Computed values

compound & symmetry & method & remark & result \\
\hline
Hf3Mn2Ni & P4/mmm & DFT (r2SCAN) & - & elastic stiffness C11 320 GPa; elastic stiffness C12 101 GPa; elastic stiffness C13 92.6 GPa; elastic stiffness C33 302 GPa; elastic stiffness C44 51.2 GPa; elastic stiffness C66 61.1 GPa \\
carlfriesite (CaTe3O8) & - & DFT (r2SCAN) & - & elastic stiffness C44 47.3 GPa; elastic stiffness C55 52.6 GPa; elastic stiffness C66 42.2 GPa; elastic stiffness C15 -20.2 GPa; elastic stiffness C25 0.6 GPa; elastic stiffness C35 33.5 GPa \\
Sc2La3Se7 & C2/m, no. 12 & r2SCAN+rVV10 & - & elastic stiffness C46 5.6 GPa \\
Sc2Zr3Ge4 & P21/c & DFT (r2SCAN) & - & elastic stiffness C44 60.8 GPa; elastic stiffness C55 43.0 GPa; elastic stiffness C66 82.5 GPa; elastic stiffness C15 22.7 GPa; elastic stiffness C25 -2.5 GPa; elastic stiffness C35 -8.7 GPa \\
MoIn3O7 & P21, no. 4 & r2SCAN+U and HSE06 & - & elastic stiffness C46 17.3 GPa \\
In2Pd2Ca & P21/m, no. 11 & DFT (r2SCAN) & - & elastic stiffness C46 -3.6 GPa \\
Ag2CdI4 & I-42m & r2SCAN+rVV10 & - & elastic stiffness C11 21.8 GPa; elastic stiffness C12 15.0 GPa; elastic stiffness C13 16.9 GPa; elastic stiffness C33 22.3 GPa; elastic stiffness C44 8.3 GPa; elastic stiffness C66 7.0 GPa \\
Sn2IrLa4 & C2/m, no. 12 & DFT (r2SCAN) & - & elastic stiffness C46 -1.9 GPa \\
Rh3Co3CaAs4 & P-6m2, no. 187 & DFT (r2SCAN) & - & elastic stiffness C11 266 GPa; elastic stiffness C12 101 GPa; elastic stiffness C13 112 GPa; elastic stiffness C33 248 GPa; elastic stiffness C44 71.4 GPa \\
AgAs2O6 & C2/c & DFT (r2SCAN) & elastically unstable & elastic stiffness C44 23.8 GPa; elastic stiffness C55 24.4 GPa; elastic stiffness C66 -18.7 GPa; elastic stiffness C15 -3.0 GPa; elastic stiffness C25 -3.4 GPa; elastic stiffness C35 -13.0 GPa \\
PtCuF6 & P-1, no. 2 & DFT (r2SCAN) & - & elastic stiffness C44 20.0 GPa; elastic stiffness C55 29.0 GPa; elastic stiffness C66 18.8 GPa; elastic stiffness C14 1.6 GPa; elastic stiffness C15 -7.2 GPa; elastic stiffness C16 -3.9 GPa \\
VTe2 & C2/m, no. 12 & r2SCAN+rVV10 & - & elastic stiffness C11 90.6 GPa; elastic stiffness C12 27.2 GPa; elastic stiffness C13 24.7 GPa; elastic stiffness C22 88.3 GPa; elastic stiffness C23 23.6 GPa; elastic stiffness C33 34.6 GPa \\